Computed values

When FeF4 (P21/c) is calculated with r2SCAN meta-GGA, the compression modulus is 20 GPa.